- AgGaSeS (Pmm2): HSE total magnetization per formula unit 0.00 μB
- V2B (I4/mcm): r²SCAN net magnetic moment 0.00 μB per formula unit